| Formula | Symmetry | System | Theory | Remark | Result |
|---|---|---|---|---|---|
| CaCoF5 | #15 | neutral point defect V_F (site 3 of 3), supercell size: 28 atoms, reference: pure elements | r²SCAN+rVV10 | not the ground state | formation energy E_f 3.04 eV |
| Zr4CuZn | P4/mcc | - | r²SCAN | - | unscreened Drude plasma frequency ħω_p 2.70 eV; smallest principal value of unscreened ħω_p 2.56 eV; lowest volume plasmon energy Ep 16.05 eV; −ε1/ε2 at 633 nm 0.39; solar absorptance αs (opaque) 35 %; light transmittance τv of a 10 nm layer 23 % |
| CsSbH2Cl8 | #2 | point defect H_i | HSE06 | - | (+/0) thermodynamic transition level above the valence band edge 2.27 eV; (+/0) thermodynamic transition level below the conduction band edge 1.12 eV; (0/-) thermodynamic transition level above the valence band edge 2.77 eV; (0/-) thermodynamic transition level below the conduction band edge 0.63 eV |
| LaCu2In4 | #62 | - | r²SCAN | - | PDOS(EF) of lanthanum 5d orbitals per eV per atom of La 0.54; PDOS(EF) of lanthanum 4f orbitals per eV per atom of La 0.096; PDOS(EF) of copper 3d orbitals per eV per atom of Cu 0.070; PDOS(EF) of indium 5s orbitals per eV per atom of In 0.063; PDOS(EF) of indium 5p orbitals per eV per atom of In 0.24 |
| Pmn21 Te2SO7(110) on Pnma Sn2S3(001) | - | - | r²SCAN+rVV10 | - | work of separation 0.26 J m-2; shortest nearest-neighbor distance across the interface 2.42 Å; interface dipole 0.10 eV |
| BaSrCrTaO6 | F-43m | - | PBEsol | not the ground state | volume 12.4 A^3/atom |
| cubic tantalum monocarbide | - | - | r²SCAN | - | Ta root mean square displacement (1D RMSD) at 298 K 0.052 Å; C root mean square displacement (1D RMSD) at 298 K 0.056 Å |
| CaPd4ZnAl2 | #166 | - | r²SCAN | - | unscreened Drude plasma frequency ħω_p 5.75 eV; smallest principal value of unscreened ħω_p 4.70 eV; lowest volume plasmon energy Ep 11.81 eV; −ε1/ε2 at 633 nm 0.59; solar absorptance αs (opaque) 30 %; light transmittance τv of a 10 nm layer 38 % |